Computed values

| Crystal | Symmetry | Case | Functional | Remark | Result |
|---|---|---|---|---|---|
| monoclinic C₄H₁₄O₆P₂Sn | #14 | holes | r2SCAN with spin–orbit coupling | The holes are so heavy that they may hop rather than move in bands, which the calculation assumes | Seebeck coefficient at 600 K (doping 1e+18 per cm³) 758 μV/K; Seebeck coefficient at 600 K (doping 1e+19 per cm³) 560 μV/K; Seebeck coefficient at 600 K (doping 1e+20 per cm³) 361 μV/K; Seebeck coefficient at 600 K (doping 1e+21 per cm³) 158 μV/K |
| cubic CsSnCl₃ | #221 | free carriers (electrons) | HSE06 with spin–orbit coupling | - | Seebeck coefficient at 600 K (doping 1e+18 per cm³) -391 μV/K; Seebeck coefficient at 600 K (doping 1e+19 per cm³) -213 μV/K; Seebeck coefficient at 600 K (doping 1e+20 per cm³) -101 μV/K |
| tetragonal PtTiO₄ | #109 | free carriers (electrons) | r2SCAN with spin–orbit coupling | The undoped crystal's own electrons and holes change the coefficient by 10 μV/K or more up to 10¹⁸ per cm³ at 900 K, and the second set's often at heavier doping and lower temperature too. Those values hang on the gap, and on giving electrons and holes the same relaxation time. r2SCAN usually makes a gap too narrow. HSE06 gives these bands a gap of 2.34 eV | Seebeck coefficient at 600 K (doping 1e+18 per cm³) -655 μV/K; Seebeck coefficient at 600 K (doping 1e+19 per cm³) -458 μV/K; Seebeck coefficient at 600 K (doping 1e+20 per cm³) -264 μV/K; Seebeck coefficient at 600 K (doping 1e+21 per cm³) -106 μV/K |
| orthorhombic Ba₂YScS₅ | #36 | free carriers (electrons) | HSE06 with spin–orbit coupling | - | Seebeck coefficient at 600 K (doping 1e+18 per cm³) -514 μV/K; Seebeck coefficient at 600 K (doping 1e+19 per cm³) -318 μV/K; Seebeck coefficient at 600 K (doping 1e+20 per cm³) -142 μV/K |